r²SCAN gives ZnRh5S8 in F-43m, #216 a V_zz at the Zn nucleus of 0.00 ×10²¹ V/m².
r²SCAN gives CsLu2CuS4 in Cmcm, #63 a V_zz at the Cs nucleus of -5.81 ×10²¹ V/m², a (V_xx − V_yy)/V_zz at the Cs site of 0.78, an abs(C_Q) for Cs of 0.482 MHz, a highest ν_NQR(Cs) of 0.097 MHz, a V_zz at the Lu nucleus of 3.46 ×10²¹ V/m² and a (V_xx − V_yy)/V_zz at the Lu site of 0.48.
r²SCAN gives MoZn5 in Cmmm, #65 a V_zz at the Mo nucleus of -1.28 ×10²¹ V/m², a (V_xx − V_yy)/V_zz at the Mo site of 0.41, an abs(C_Q) for Mo of 0.682 MHz and a highest ν_NQR(Mo) of 0.198 MHz.
r²SCAN gives ZrWMn in Imma, #74 a V_zz at the Zr nucleus of -2.19 ×10²¹ V/m², a (V_xx − V_yy)/V_zz at the Zr site of 0.81, an abs(C_Q) for Zr of 9.32 MHz, a highest ν_NQR(Zr) of 2.54 MHz, a V_zz at the W nucleus of 9.90 ×10²¹ V/m² and a (V_xx − V_yy)/V_zz at the W site of 0.41.